First-principles data

## HgPbSeTe (P3m1, no. 156)
DFT (LDA) results
unit cell volume: 137.4 Å³
number of formula units Z: 1
volume per atom: 34.36 Å³

## GaI3 (P21/c)
r²SCAN+D4 results
unit cell volume (Z = 4): 667.4 Å³
volume per atom: 41.71 Å³

## Cu<sub>2</sub>In<sub>2</sub>S<sub>5</sub>Zn (Cm, no. 8)
DFT-HSE06 results
cell volume: 424.8 Å³
number of atoms in the cell: 20
volume per atom: 21.24 Å³

## CaMg2As2 (P-3m1)
HSE06+D3 results
cell volume V (5 atoms): 110.2 Å³

## Al<sub>3</sub>ReY<sub>2</sub> (P6<sub>3</sub>/mmc, no. 194)
DFT-r2SCAN results
volume of the unit cell: 234.2 Å³
number of formula units Z: 2

## NbS2Cl2 (C2/m)
PBE+D3(BJ) results
conventional cell volume (Z = 4): 423.8 Å³
volume per atom: 21.19 Å³

## BrCd<sub>2</sub>Sb<sub>3</sub> (C2/c, no. 15)
r²SCAN+rVV10 results
unit cell volume: 772.6 Å³
number of atoms in the cell: 24

## CoZr<sub>2</sub> (I4/mcm, no. 140)
DFT-PBEsol results
cell volume V: 211.7 Å³
number of atoms in the cell: 12
volume per atom: 17.64 Å³